## AuBe2Pt3 (P4/mmm, no. 123)
r2SCAN results
energy above hull: 12 meV/atom
cohesive energy: 5.24 eV/atom
states at Fermi level: 0.25 per eV per atom
unenhanced Sommerfeld coefficient: 3.60 mJ/(mol K²)
density: 17.01 g/cm³
formation energy with spin-orbit coupling: -0.537 eV/atom